{"formula": "Y2SeS2", "sg": "Immm", "xc": "r2SCAN+rVV10", "averaged Y self-IFC [N/m]": 138, "averaged Se self-IFC [N/m]": 91, "averaged S self-IFC [N/m]": 116}
{"formula": "Ag6SiF12", "sg": "R-3", "xc": "r2SCAN", "averaged Ag self-IFC [N/m]": 99, "averaged Si self-IFC [N/m]": 552, "averaged F self-IFC [N/m]": 107}
{"formula": "zincblende cadmium monosulfide", "sg": "F-43m, #216", "xc": "r2SCAN", "averaged Cd self-IFC [N/m]": 94, "averaged S self-IFC [N/m]": 124}
{"formula": "Li4Ga3Si3O12Br", "sg": "P-43n", "xc": "r2SCAN", "averaged Li self-IFC [N/m]": 55, "averaged Ga self-IFC [N/m]": 411, "averaged Si self-IFC [N/m]": 753, "averaged O self-IFC [N/m]": 329, "averaged Br self-IFC [N/m]": 32}
{"formula": "cubic KSF", "xc": "r2SCAN", "averaged K self-IFC [N/m]": 37, "averaged Si self-IFC [N/m]": 653, "averaged F self-IFC [N/m]": 177}
{"formula": "Hg-1201 (Ba2CuHgO4)", "sg": "P4/mmm, #123", "xc": "r2SCAN", "averaged Ba self-IFC [N/m]": 108, "averaged Cu self-IFC [N/m]": 218, "averaged Hg self-IFC [N/m]": 241, "averaged O self-IFC [N/m]": 133}
{"formula": "CsSn", "sg": "P-43n, #218", "xc": "r2SCAN", "averaged Cs self-IFC [N/m]": 19, "averaged Sn self-IFC [N/m]": 76}
{"formula": "HfAu2", "sg": "I4/mmm, #139", "xc": "r2SCAN", "averaged Hf self-IFC [N/m]": 144, "averaged Au self-IFC [N/m]": 117}
{"formula": "IrGe4", "sg": "P3_121, #152", "xc": "r2SCAN", "averaged Ir self-IFC [N/m]": 247, "averaged Ge self-IFC [N/m]": 129}
{"formula": "Sb2Se", "sg": "P-3m1, #164", "xc": "r2SCAN+rVV10", "averaged Sb self-IFC [N/m]": 91, "averaged Se self-IFC [N/m]": 58}
{"formula": "Ag2InGaO4", "sg": "P-3m1", "xc": "r2SCAN", "averaged Ag self-IFC [N/m]": 130, "averaged In self-IFC [N/m]": 328, "averaged Ga self-IFC [N/m]": 202, "averaged O self-IFC [N/m]": 201}
{"formula": "MgCdTe2", "sg": "Pmc2_1, #26", "xc": "r2SCAN+rVV10", "averaged Mg self-IFC [N/m]": 80, "averaged Cd self-IFC [N/m]": 76, "averaged Te self-IFC [N/m]": 99}
{"formula": "SrAcAl3O7", "sg": "Cmm2, #35", "xc": "r2SCAN", "averaged Sr self-IFC [N/m]": 115, "averaged Al self-IFC [N/m]": 462, "averaged Ac self-IFC [N/m]": 190, "averaged O self-IFC [N/m]": 246}
{"formula": "europic chloride (EuCl3)", "sg": "P2_1/m, #11", "xc": "r2SCAN+rVV10", "averaged Eu self-IFC [N/m]": 93, "averaged Cl self-IFC [N/m]": 65}
{"formula": "Rb10SrSn12", "sg": "I-43m, #217", "xc": "r2SCAN", "averaged Rb self-IFC [N/m]": 20, "averaged Sr self-IFC [N/m]": 77, "averaged Sn self-IFC [N/m]": 69}
{"formula": "BaCu2(AsO4)2", "sg": "P21/c", "xc": "r2SCAN", "averaged Ba self-IFC [N/m]": 81, "averaged Cu self-IFC [N/m]": 196, "averaged As self-IFC [N/m]": 744, "averaged O self-IFC [N/m]": 251}
{"formula": "MnTiVSe4", "sg": "Cm, #8", "xc": "r2SCAN", "averaged Mn self-IFC [N/m]": 66, "averaged Ti self-IFC [N/m]": 137, "averaged V self-IFC [N/m]": 131, "averaged Se self-IFC [N/m]": 122}
{"formula": "Tl2SnAs2S6", "sg": "P-3, #147", "xc": "r2SCAN+rVV10", "averaged Tl self-IFC [N/m]": 25, "averaged Sn self-IFC [N/m]": 165, "averaged As self-IFC [N/m]": 195, "averaged S self-IFC [N/m]": 115}
{"formula": "Ca2ZnMoO6", "sg": "R3", "xc": "r2SCAN", "averaged Ca self-IFC [N/m]": 118, "averaged Zn self-IFC [N/m]": 138, "averaged Mo self-IFC [N/m]": 569, "averaged O self-IFC [N/m]": 194}
{"formula": "InSiS3", "sg": "P-31m", "xc": "r2SCAN+rVV10", "averaged In self-IFC [N/m]": 113, "averaged Si self-IFC [N/m]": 311, "averaged S self-IFC [N/m]": 144}
{"formula": "VCoAs", "sg": "Pnma, #62", "xc": "r2SCAN", "averaged V self-IFC [N/m]": 150, "averaged Co self-IFC [N/m]": 196, "averaged As self-IFC [N/m]": 249}
{"formula": "SrCo6O11", "sg": "P63/mmc", "xc": "r2SCAN+U", "averaged Sr self-IFC [N/m]": 94, "averaged Co self-IFC [N/m]": 455, "averaged O self-IFC [N/m]": 266}
{"formula": "Mn3AuN", "sg": "Pm-3m, #221", "xc": "r2SCAN", "averaged Mn self-IFC [N/m]": 176, "averaged Au self-IFC [N/m]": 107, "averaged N self-IFC [N/m]": 237}
{"formula": "La2O2(O2)", "sg": "C2/m", "xc": "r2SCAN", "averaged La self-IFC [N/m]": 203, "averaged O self-IFC [N/m]": 152}